First-principles data

r2SCAN+rVV10 run on AgHoTe2 (space group No. 113) finished: bulk over shear modulus = 2.03, longitudinal sound speed = 3.27 km/s, transverse sound speed = 1.78 km/s, mean sound speed = 1.99 km/s, Debye temperature = 193 K, minimum lattice thermal conductivity = 0.40 W/(m K)
r2SCAN meta-GGA run on Ti2Ta2NbB6 (space group Cmmm) finished: shear modulus = 229 GPa, Young's modulus = 537 GPa, Poisson ratio = 0.17, density = 8.95 g/cm³, hydrostatic bulk modulus = 271 GPa, universal anisotropy index = 0.10
r2SCAN with HSE06 band edges run on crystalline NbPt on amorphous Al2O3 with 2 O/nm² between them (remark: a learned potential made the glass; doubtful) finished: hole barrier = 3.942 eV
HSE06 + SOC run on AlGaN (Al content 43.75%)/AlGaN (Al content 62.5%) heterostructure on a (10−10) AlN substrate (remark: this method failed a lab check: barrier for holes) finished: hole barrier from the first layer into the second = 0.145 eV
r2SCAN meta-GGA run on AuAgCu4 (space group No. 216) finished: mean Bader charge (Cu) = 0.07 e, mean Bader charge (Ag) = 0.12 e, mean Bader charge (Au) = -0.38 e
MACE-MPA-0 (machine-learned potential) run on ordered YCu2Ga0.5Al1.5 (space group No. 115), Si_Ga, 1/4 substitution finished: substitution energy = -0.11 eV
r2SCAN+rVV10 run on ordered Hf0.25Zr0.75Bi (space group No. 59) finished: states at the Fermi level = 0.55 per eV per atom
HSE06 hybrid DFT run on SnLa6Se5 (space group No. 12) finished: computed band gap = 0.00 eV
HSE06 hybrid DFT run on a-Si36.36O45.45N18.18, H_N (remark: this method missed its lab check in oxides; a learned potential made the glass; HSE06 spreads holes too much in silica; often inside a band) finished: standard deviation over sites of the vertical level above valence band (charge +1 to +2) = 0.36 eV
r2SCAN meta-GGA run on ZrLu3N4 (space group No. 65) finished: density = 10.86 g/cm³, energy above competing phases = -1 meV/atom, cohesive energy = 6.79 eV/atom, states at Fermi level = 0.14 per eV per atom
r2SCAN meta-GGA run on Chevrel-phase Mo6TmS8 finished: formation energy = -1.05 eV/atom
HSE06 hybrid DFT run on ordered Mg0.5Hg0.5S(10-10) slab (space group No. 156), terminated by HgS over MgS, from the bulk band edges finished: surface electron affinity = 4.87 eV
r2SCAN+rVV10 run on IrBi3S6 (space group No. 11) finished: mean electron effective mass = 0.69 m_e
HSE06 hybrid DFT run on AgBaSeI (space group No. 166) finished: computed layer band gap = 2.55 eV
r2SCAN meta-GGA run on PdRh3Sr2Sb4 (space group No. 115) finished: width of hyperbolic range = 0.00 eV, mean interband ε2 from 800 to 2500 nm = 33
r2SCAN+rVV10 run on MoNb2Te6 (space group No. 12) finished: bulk modulus = 38 GPa
r2SCAN+rVV10 with HSE06 band edges run on Al2Cs3Sb3 (space group No. 11), Gd_Cs, 2e position (0.96, 0.25, 0.6), grown under conditions most conducive to this defect finished: formation energy with Fermi level at valence band top (charge +1) = 1.02 eV, formation energy with Fermi level at valence band top (charge 0) = 1.81 eV
HSE06 hybrid DFT run on cuprous chromite (CuCrO2) (space group No. 194), +0.75% (0001) biaxial strain finished: computed band gap = 3.06 eV; vs experiment: unstrained CuCrO2 (R-3m): band gap 3.2 eV
HSE06 hybrid DFT run on beta′-arsenic telluride finished: undoped conductivity over relaxation time (300 K) = 2.3e-05 ×10¹⁸ per Ω m s, undoped conductivity over relaxation time (600 K) = 0.030 ×10¹⁸ per Ω m s, undoped conductivity over relaxation time (900 K) = 0.43 ×10¹⁸ per Ω m s
PBEsol+DMFT at 600 K with a fixed double counting run on Co2TaAl (space group Fm-3m), double counting: fixed, bands: pbesol, kelvin: 600 finished: magnetic ions' share of the states at the poorer edge of the gap by DMFT, taken as 0 if there is no gap or a wide band sets it = 0.00 %
r2SCAN+rVV10 run on Rb2MnSe2 (space group Ibam) finished: net magnetic moment = 0.00 μB/atom
r2SCAN meta-GGA run on Mg2B25 (space group No. 118) finished: energy above hull = 0.0 meV/atom, cohesive energy = 5.96 eV/atom, density = 2.55 g/cm³
r2SCAN meta-GGA run on ZrVMo14 (space group Cmmm) finished: plasma frequency = 6.90 eV, rms Fermi velocity = 7.49 ×10⁵ m/s, resistivity times mean free path = 8.33 ×10⁻¹⁶ Ω m², lowest plasma frequency = 6.32 eV, highest plasma frequency = 7.23 eV, resistivity times mean free path along best axis = 7.64 ×10⁻¹⁶ Ω m²
r2SCAN meta-GGA run on Ti5Ge4 (space group No. 62) finished: formation energy = -0.74 eV/atom